AlPbP (P3m1, No. 156) by HISS+SOC => theoretical band gap E_g 0.00 eV
hafnium disulfide (R-3m, No. 166) by r2SCAN + spin-orbit coupling (remark: The undoped crystal's own electrons and holes change the coefficient by 10 μV/K or more up to 10¹⁸ per cm³ at 900 K, and the second set's often at heavier doping and lower temperature too. Those values hang on the gap, and on giving electrons and holes the same relaxation time. r2SCAN usually makes a gap too narrow. HSE06 gives these bands a gap of 1.75 eV) => undoped Seebeck coefficient at 600 K -329 uV/K, undoped Seebeck coefficient at 900 K -222 uV/K